At the HSE06 level, the (011) face of C₅H₆O₆U [P2₁/c] (outermost layer half a layer of O, subsurface H, from the bulk band edges) shows a surface electron affinity of 3.99 eV.
According to r2SCAN, Ca₂SrF₆ [I4/mmm] (at T = 600 K) has a cubic forces at classical thermal displacements percent of harmonic of 27, a four phonon percent of heat carrying phonons scattering of 17 and a tunnelling percent of conductivity of 22.
According to r2SCAN with HSE06 band edges, Li_Ca in double perovskite MoCaSr₂O₆ has a zero phonon line (electron capture at charge 0) of 2.65 eV, a relaxation energy (electron capture at charge 0) of 1.34 eV, a mean phonon energy (electron capture at charge 0) of 47 meV, a lower bound on the Huang Rhys factor (electron capture at charge 0) of 28.5, a classical barrier to nonradiative capture (electron capture at charge 0) of 0.32 eV and an emission peak if radiative (electron capture at charge 0) of 1.31 eV.
At the r2SCAN level, Ir₃CaSi₂ [P6/mmm] shows a nearest neighbours (Ir–Si) of 2.42 Å and a nearest neighbours (Ca–Si) of 3.23 Å.